When NaYbCu2F8 (I422) is calculated with r2SCAN+U, the n(F 2p) per atom summed over filled states is 5.7 and the normalized first moment of the occupied F 2p projected density of states about the VBM is -3.00 eV.
We ran DFT-r2SCAN on La3Pt2P4 (C2/m) and found that its reflectivity at 450 nm is 39 %, its reflectivity at 550 nm is 39 %, its reflectivity at 633 nm is 44 % and its reflectivity at 650 nm is 45 %.
We ran vdW-DF3-opt1 on Ir2PbGa2 (P6_3/mmc) and found that its cell volume per atom is 18.6 Å³/atom.
When Pd5GeAs (P4/mmm) is calculated with DFT-r2SCAN, the partial DOS of Pd 4d states at EF per eV and Pd atom is 0.31, the partial DOS of Ge 4s states at EF per eV and Ge atom is 0.051, the partial DOS of Ge 4p states at EF per eV and Ge atom is 0.61, the partial DOS of As 4s states at EF per eV and As atom is 0.12 and the partial DOS of As 4p states at EF per eV and As atom is 0.30.
We ran r2SCAN+D3(BJ) on C8H4N2S2 (P2_1/c) (3 GPa) and found that its orientationally averaged effective hole mass (harmonic average) is 1.878 m_0.
We ran DFT-r2SCAN on Pd7CuP2 (I4/mmm) and found that its Vzz(Cu) is 0.41 ×10²¹ V/m², its EFG asymmetry parameter η at the Cu site is 0.00, its absolute value of the nuclear quadrupole coupling constant of copper is 2.20 MHz, its highest Cu NQR frequency is 1.10 MHz and its Vzz(P) is -0.01 ×10²¹ V/m².
When Cs2Cu3FeF12 (P1) is calculated with r2SCAN+U, the highest spin moment in any atom-centred sphere is 4.04 μB.
We ran DFT-r2SCAN on Zn4B6O12Te (I-43m) and found that its ion-clamped dielectric constant is 3.50, its ionic permittivity is 4.62, its refraction index is 1.87, its refractive index anisotropy (Δn) is 0.000, its electronic zero-frequency reflectivity R(0) is 0.092 and its electronic polarizability αe is 25.3 Å³ per formula unit.
We ran r2SCAN and r2SCAN+rVV10 on CdCN3H6I3 (Cc) and found that its max. polar LO freq. is 3642 cm^-1.
When Nb3SiTe6 (Pnma) is calculated with r2SCAN+rVV10, the n(Nb 4d) per atom summed over filled states is 4.4, the Nb 4d-band center vs. EF (occupied states) is -2.22 eV, the n(Si 3p) per atom summed over filled states is 2.7, the n(Te 5s) per atom summed over filled states is 1.8, the Te 5s-band center vs. EF (occupied states) is -11.14 eV and the n(Te 5p) per atom summed over filled states is 4.1.
When W2Ru3Al3 (Amm2) is calculated with DFT-PBEsol, the Debye temperature derived from elastic moduli is 402.4 K.
When SrCaRh2Sn2 (Imma) is calculated with r2SCAN+D3(BJ)-ATM, the density of states within about 0.4 eV of the Fermi energy is 0.643 states/eV per atom and the ΔE_mix vs. P4/nmm SrRhSn and P4/nmm CaRhSn is 6.785 meV/atom.
We ran DFT-r2SCAN on CuInHfSe3 (Cmcm) and found that its second-order elastic constant C11 is 102 GPa, its second-order elastic constant C12 is 20.8 GPa, its second-order elastic constant C13 is 14.3 GPa, its second-order elastic constant C22 is 49.2 GPa, its second-order elastic constant C23 is 17.4 GPa and its second-order elastic constant C33 is 121 GPa.
We ran r2SCAN with HSE06 band edges on substitutional Al on the Si site in melilite-type Sr2ZnSi2O7 (remark: further charges may be stable) and found that its acceptor ionization energy (0/-) is 1.59 eV and its charge-state transition level (0/-) under the CBM is 4.22 eV.
We ran r2SCAN+rVV10 on the 121Sb Mössbauer spectrum of RbSnSb (R3m) and found that its isomer shift at Sb nuclei (InSb standard) is -0.27 mm/s, its eQV_zz(Sb) is 5.88 mm/s, its Vzz(Sb) is -13.4 ×10²¹ V/m² and its EFG asymmetry parameter η at the Sb site is 0.00.
When Ca2RuPt3Ge4 (P-4m2) is calculated with DFT-r2SCAN, the Vzz(Ca) is 0.66 ×10²¹ V/m², the EFG asymmetry parameter η at the Ca site is 0.38, the absolute value of the nuclear quadrupole coupling constant of calcium is 0.655 MHz and the highest Ca NQR frequency is 0.138 MHz.